First-principles data

Q: What does DFT (PBE) give for K1 Te3 (Cmcm) (wavelength: 633, thickness: 10)?
A: The colour coordinate b* is 0.00, the chroma C* is 0.00, the solar absorptance of a flat surface is 31 %, the luminous transmittance in daylight (10 nm film) is 77 %, the hyperbolic bandwidth is 3.29 eV and the difference in reflectivity between polarization directions at a wavelength of 633 nm is 84 points.

Q: What does DFT (PBE) give for Na4 Se1 Tl1 (Cmcm) (wavelength: 633, thickness: 10)?
A: The colour coordinate b* is 5, the chroma C* is 8, the solar absorptance of a flat surface is 47 %, the luminous transmittance T_lum at a film thickness of 10 nm is 41 % and the hyperbolic bandwidth is 1.08 eV.